compound	symmetry	system	functional	remark	result
Ga4AsPSb2	I-4, #82	-	LDA	-	mean electron mass 0.03 m_e
Pb5SnTe6	C2/m, #12	-	r2SCAN	-	volume 34.5 Å³/atom
alpha-dibismuth trimolybdenum dodecaoxide	-	substitutional N on the O site, lattice site 4e (0.38, 0.21, 0.43), growth environment where the defect forms most readily	r2SCAN with HSE06 band edges	further charges may be stable	formation energy with Fermi level at valence band top (charge +3) 0.00 eV; formation energy with Fermi level at valence band top (charge +2) 1.35 eV; formation energy with Fermi level at valence band top (charge +1) 2.74 eV; formation energy with Fermi level at valence band top (charge 0) 4.17 eV; formation energy with Fermi level at valence band top (charge -1) 5.38 eV
K3Ce2PaSe6	C2/m	-	r2SCAN+rVV10	-	states at the Fermi level per eV per atom of its element (Ce 5d) 0.52; states at the Fermi level per eV per atom of its element (Ce 4f) 1.10; states at the Fermi level per eV per atom of its element (Pa 6d) 0.51; states at the Fermi level per eV per atom of its element (Pa 5f) 1.95; states at the Fermi level per eV per atom of its element (Se 4p) 0.036
Ba2Cu2Cd2S5	C2/m, #12	vacancy on the Ba sublattice, optimal growth conditions for forming the defect	r2SCAN with HSE06 band edges	further charges may be stable	formation energy with Fermi level at valence band top (charge +2) 2.52 eV; formation energy with Fermi level at valence band top (charge -1) 2.16 eV; formation energy with Fermi level at valence band top (charge -2) 2.83 eV
amorphous HfAl2O5	-	F on O's site, mean over sites, Fermi level at the valence band's top, against F2 molecules and O2 molecules	HSE06	this method failed its lab check; a learned potential made the glass; the carrier often lies away from the defect	formation energy (charge 0) 1.75 eV; formation energy (charge -1) 6.37 eV
VMn5Ga4	P4/mmm	-	r2SCAN	-	magnetisation 0.66 T; spin polarisation at Fermi level -11 %
IrNi7	Fm-3m, #225	-	MACE-MPA-0 (machine-learned potential)	-	bulk modulus 232 GPa
Sn2GeSi3N8	R3m, #160	substitutional Bi on the Sn site (4-fold site), 1 out of 4	TASK	-	net spin moment of the cell 0.952 μB; largest spin moment on one atom 0.304 μB
Ag6O8(SO4)	F-43m	-	r2SCAN	-	theoretical band gap 0.20 eV
Hf2Mn2Al	P4/mbm, #127	-	r2SCAN	-	magnetisation 0.70 T; spin polarisation at Fermi level 12 %
CaMgPuO6	P-31c, #163	-	r2SCAN shifted to the HSE06 gap + SOC	-	theoretical onset above band gap 0.00 eV; onset of direct absorption at 10 per μm 2.14 eV; direct absorption at 589 nm 6.5 per μm; efficiency of an ideal solar cell 0.5 μm thick by direct absorption 22.1 %